DFT results

SmPdSn [Pnma], 119Sn Mössbauer spectrum by DFT-r2SCAN => Sn isomer shift relative to CaSnO3 or SnO2 1.71 mm/s, Mössbauer quadrupole splitting of tin -0.89 mm/s, electric field gradient (EFG) Vzz at tin nuclei 10.7 ×10²¹ V/m², Sn quadrupolar asymmetry parameter ηQ 0.04
MnTe6O13 [R-3] by r²SCAN+U => average partial charge on manganese by Bader partitioning 1.61 e, average partial charge on tellurium by Bader partitioning 2.42 e, average partial charge on oxygen by Bader partitioning -1.24 e
Ag2MgGeO4 [I-4] by DFT-r2SCAN => G 12 GPa, Young's modulus E 35 GPa
AgBiCo2F8 [Cmmm] by r²SCAN+U => electric field gradient (EFG) Vzz at cobalt nuclei -9.46 ×10²¹ V/m², Co quadrupolar asymmetry parameter ηQ 0.16, Co NQCC (absolute value) 96.1 MHz, highest Co NQR frequency 20.5 MHz